According to r2SCAN+SOC, V₂MoCu in #225 has a unit cell volume (16 atoms) of 215.6 Å³. At the r2SCAN+rVV10 level, MoHgInF₆ in #149 (remark: doubtful: it relaxed to a cell whose proportions differ from the given one's by over 8%) shows a unit cell volume (9 atoms) of 175.5 Å³. At the PBE+U level, Ba₂PrMn₃O₉ in #165 shows a unit cell volume (Z = 2) of 372.3 Å³ and a volume per atom of 12.41 Å³. At the PBEsol level, BaMg₂AuAg in #107 shows a unit cell volume (10 atoms) of 249.9 Å³. According to r²SCAN, NaAl₇O₂N₆ in #10 has a unit cell volume of 351.0 Å³ and a number of formula units Z of 2. At the r²SCAN level, LaRh₄Si₄ in #87 shows a unit cell volume of 307.3 Å³ and a number of formula units Z of 2. At the HSE06 level, KNa₂VSe₄ in #121 shows a unit cell volume of 478.0 Å³ and a number of formula units Z of 2. According to r²SCAN, Y₃MgRu₂ in #123 has a unit cell volume of 135.5 Å³ and a number of atoms in the cell of 6. According to PBEsol, InTaO₄ in #65 has a unit cell volume (Z = 2) of 148.2 Å³. At the r2SCAN+D3(BJ) level, Li₃InAl₂Se₆ in #82 shows a unit cell volume (Z = 4) of 1137 Å³. At the r2SCAN+U level, Fe2GaVO6 in P21/m shows a unit cell volume (Z = 2) of 219.8 Å³. According to WC, TaW₄Mo in #164 has a unit cell volume (6 atoms) of 96.23 Å³. At the LDA level, wurtzite CdTe in P63mc shows a unit cell volume of 130.0 Å³, a number of formula units Z of 2 and a volume per atom of 32.51 Å³. At the r²SCAN level, Sr2GeF8 in C2/m shows a unit cell volume (Z = 2) of 325.0 Å³. At the PBEsol level, ZrW₂C in #194 shows a unit cell volume of 117.8 Å³, a number of formula units Z of 2 and a volume per atom of 14.73 Å³. At the r²SCAN level, In₂GaN₃ in #156 shows a unit cell volume (Z = 1) of 85.08 Å³. According to r²SCAN, ScCu5 in F-43m has a unit cell volume (Z = 4) of 316.3 Å³ and a volume per atom of 13.18 Å³. At the vdW-DF3-opt1 level, Cd₃Be₃S₂Se₄ in #156 shows a unit cell volume of 252.8 Å³ and a number of atoms in the cell of 12. According to PET-OMat-S+D3(BJ) (machine-learned potential), GaTeCl in #58 has a unit cell volume of 341.7 Å³ and a number of atoms in the cell of 12. At the PBEsol level, Nb₃CN₂ in #164 shows a unit cell volume of 64.05 Å³ and a number of formula units Z of 1. At the r²SCAN level, LaYNi₈Ge₂ in #71 shows a unit cell volume of 338.8 Å³ and a number of atoms in the cell of 24. According to r²SCAN, HfZrPd₄Al₂ in #187 has a unit cell volume of 135.6 Å³ and a number of formula units Z of 1. According to r2SCAN+rVV10, Tl2Mn2InSe6 in C2/m has a unit cell volume of 557.3 Å³ and a number of atoms in the cell of 22. According to HSE06, RbNa2AuS2 in C2/c has a unit cell volume (24 atoms) of 623.8 Å³ and a volume per atom of 25.99 Å³.